{"compound": "triclinic C₂₀H₂₀CoN₂O₈", "space_group": "P1̄", "method": "r2SCAN+rVV10", "maximum sphere-projected spin moment [Bohr magnetons]": 2.61}
{"compound": "orthorhombic LaCoAg intermetallic", "space_group": "Pmma", "method": "r2SCAN", "maximum sphere-projected spin moment [Bohr magnetons]": 1.61}
{"compound": "tetragonal strontium cobalt tin oxide Sr₂CoSnO₆", "space_group": "P4/mmm", "method": "r2SCAN+U", "maximum sphere-projected spin moment [Bohr magnetons]": 2.48}
{"compound": "rhombohedral Co₃B₇O₁₃I", "space_group": "R3c", "method": "r2SCAN+U", "maximum sphere-projected spin moment [Bohr magnetons]": 2.58, "mean spin-splitting energy over the uppermost 1 eV of the occupied bands [eV]": 0.017, "average spin splitting in the lowest 1 eV of unoccupied states [eV]": 0.012, "total energy of the lowest non-AM ordering minus that of the lowest AM ordering [meV per magnetic atom]": 2.6}
{"compound": "CrNbSe4", "space_group": "P2/m", "method": "r2SCAN+rVV10", "maximum sphere-projected spin moment [Bohr magnetons]": 2.70}
{"compound": "tetragonal gadolinium cobalt silicide GdCoSi₃", "space_group": "I4mm", "method": "r2SCAN", "maximum sphere-projected spin moment [Bohr magnetons]": 7.02}
{"compound": "orthorhombic FeSbTe", "space_group": "Pmn2₁", "method": "r2SCAN", "maximum sphere-projected spin moment [Bohr magnetons]": 1.51, "mean spin-splitting energy over the uppermost 1 eV of the occupied bands [eV]": 0.062, "average spin splitting in the lowest 1 eV of unoccupied states [eV]": 0.074, "highest degree of spin polarisation of an electric current [%]": 15, "total energy of the lowest non-AM ordering minus that of the lowest AM ordering [meV per magnetic atom]": 16}